Simulation summary

amorphous Ta-doped ZrO2 (10 cation % Ta) by r2SCAN+rVV10 (remark: a learned potential made the glass) => average BEC of O -2.58 e, average BEC of Ta 6.03 e, average BEC of Zr 5.20 e